At the r2SCAN, against HSE06's band edges level, Be on Ga's site in β-Ga2Se3 [Cc] shows a defect's acceptor level, above the valence-band top of 0.56 eV, a defect's deepest level, from the nearer band edge of 0.56 eV, a peak of the defect's emission of 1.29 eV and a defect's classical barrier to capture of 1.62 eV.

At the r2SCAN+rVV10 level, Pnma SrNbO3(100)/Fd-3m MgAl2O4(110) (remark: this method failed a lab check: work of separation) shows a work of separation of 2.81 J/m².

At the HSE level, Li4DySc3Se8 [#166] (remark: 4f levels left out) shows a calculated band gap of 2.1 eV.

According to r2SCAN+rVV10, Ba2(CN2)ICl [#8] has an electrons per atom (filled shells, I 5p) of 5.7, a band centre from the valence band top (filled shells, I 5p) of -1.31 eV, an electrons per atom (filled shells, Cl 3p) of 5.8 and a band centre from the valence band top (filled shells, Cl 3p) of -1.86 eV.

According to r²SCAN, MgCu5In7 [Imm2] has a states at the Fermi level per eV per atom of its element (Cu 3d) of 0.076, a states at the Fermi level per eV per atom of its element (In 5s) of 0.10 and a states at the Fermi level per eV per atom of its element (In 5p) of 0.27.

At the r²SCAN level, Ba3CaRe2O9 [P-3m1] shows a sizes of spin moments (with spin-orbit coupling, Re) of 0.63 μB.

According to GGA-PBE, Au [Fm-3m] has a bulk modulus of 140 GPa. When it is measured, the bulk modulus is 180 GPa (fcc).

At the PBEsol+DMFT level, Pd2Pt2NiCu3 [#99] (periodic 1/1 multilayer) shows a largest lasting moment of a d shell in the paramagnet of 0.498 μB, a largest instantaneous moment of a d shell of 1.062 μB and a mass enhancement of the quasiparticles of 1.465.

According to r²SCAN, SrAl2As2 [#194] (remark: without LO-TO splitting) has a highest zone-center phonon of 423 cm-1.

According to r²SCAN, the (11-20) surface of Sc3PdPt2In3 [P-62m] (ending in 2 Sc over In) has a work function of 3.8 eV.

At the r²SCAN level, Sr2Ir2Si [#15] (remark: metallic, and in good metals electrons carry most of the heat) shows a bulk over shear modulus of 2.59, a longitudinal sound speed of 3.98 km/s, a transverse sound speed of 2.01 km/s, a mean sound speed of 2.25 km/s, a Debye temperature of 239 K and a minimum lattice thermal conductivity of 0.56 W/(m K).

At the r2SCAN+rVV10 level, Ba2MgP2 [Cmc21] shows an energy above hull of 0.0 meV/atom, a cohesive energy of 3.88 eV/atom and a density of 3.97 g/cm³.

According to r2SCAN shifted to the HSE06 gap, BiTeO4F [C2/m] has a refractive index at long wavelengths of 1.94, an electronic permittivity of 3.76, a refractive index at 589 nm of 2.01, a birefringence at long wavelengths of 0.036, a birefringence at 589 nm of 0.042 and a Abbe number of 17.

According to r²SCAN, a (211) slab of CaO3 [#41] (remark: may be polar) has a surface energy of 1.0 J/m2.

At the r²SCAN level, TaRuIrZn [#216] shows an elastic constant (C11) of 399 GPa, an elastic constant (C12) of 199 GPa and an elastic constant (C44) of 148 GPa.

At the r²SCAN level, Sc3Ag2Al4 [#12] shows a plasma frequency of 3.62 eV, a rms Fermi velocity of 3.89 ×10⁵ m/s, a resistivity times mean free path of 15.7 ×10⁻¹⁶ Ω m², a lowest plasma frequency of 3.15 eV, a highest plasma frequency of 3.98 eV and a resistivity times mean free path along best axis of 13.3 ×10⁻¹⁶ Ω m².